DFT results

Within HSE06, triclinic Ni1 O6 Sc3 (space group P-1, triclinic) (remark: the magnetic order is undecided) is found to have a net moment of 1.0 μB/formula unit.